Simulation summary

BiAsO4 (bismuth orthoarsenate) (C2/c) / DFT-r2SCAN / volume of the unit cell (24 atoms) 272.4 Å³
K2NaRbAg2Bi2 (Pm) / PET-OMat-S (machine-learned potential) / volume of the unit cell (8 atoms) 290.0 Å³
SiS2 (silicon(IV) sulfide) (P42/nmc) / r2SCAN+rVV10 / volume of the unit cell (6 atoms) 125.2 Å³ / volume per atom 20.86 Å³
Sr2GeO4 (P21/m) / DFT-PBEsol / volume of the unit cell (14 atoms) 218.4 Å³
NaLaSiO4 (Pnma) / DFT-r2SCAN / volume of the unit cell 407.7 Å³ / number of atoms in the cell 28
CaAgAs (I4/mmm) / DFT-PBEsol / volume of the unit cell 255.5 Å³ / number of atoms in the cell 12
CsI (Fm-3m) / DFT-PBEsol / volume of the unit cell (Z = 4) 447.1 Å³ / volume per atom 55.88 Å³
HgAu2S2 (C2/m) / r2SCAN+rVV10 / volume of the unit cell (10 atoms) 238.8 Å³ / volume per atom 23.88 Å³
HfZrGe2O8 (Cm) / vdW-DF3-opt1 / volume of the unit cell 295.9 Å³ / number of formula units Z 2
Rb2MgBr4 (I4/mmm) / r2SCAN+rVV10 / volume of the unit cell 467.5 Å³ / number of atoms in the cell 14 / volume per atom 33.39 Å³
Cu2Al2Te3S (C2) / PET-OMat-S (machine-learned potential) / volume of the unit cell 405.5 Å³ / number of formula units Z 2
B2 VRu / DFT-PBEsol / volume of the unit cell 26.18 Å³ / number of formula units Z 1
Ag3Cu3Sn2 (P-6m2) / DFT-PBEsol / volume of the unit cell 129.2 Å³ / number of formula units Z 1
HfTa2Te6 (C2/m) / rVV10 / volume of the unit cell (18 atoms) 521.4 Å³
rock-salt vanadium(III) nitride (Fm-3m) / DFT (LDA) / volume of the unit cell (Z = 4) 66.18 Å³
PdBiSb (P-1) / AM05 / volume of the unit cell (6 atoms) 144.0 Å³ / volume per atom 24.01 Å³
Mg2HfTiP3N (C2/m) / MACE-MPA-0 (machine-learned potential) / volume of the unit cell (Z = 4) 532.6 Å³ / volume per atom 16.64 Å³
VMo (Pm-3m) / PBEsol+SOC / volume of the unit cell 28.02 Å³ / number of atoms in the cell 2
ThV4O12 (Pbcn) / DFT-r2SCAN / volume of the unit cell 1212 Å³ / number of atoms in the cell 68
LiNiVO4 (lithium nickel vanadate) (Imma) / PBE+U / volume of the unit cell 286.4 Å³ / number of formula units Z 4
Mg2Pd3O8 (C2/m) / DFT-r2SCAN / volume of the unit cell (Z = 2) 294.1 Å³
Pb2MnTiO6 (I4mm) / DFT-r2SCAN / volume of the unit cell 235.6 Å³ / number of formula units Z 2
Au2ZnSnTe4 (I-42m) / DFT-r2SCAN / volume of the unit cell 505.3 Å³ / number of atoms in the cell 16 / volume per atom 31.58 Å³
Au3NbSeTe3 (R3m) / DFT-PBEsol / volume of the unit cell (hexagonal axes) 694.4 Å³ / number of atoms in the cell 24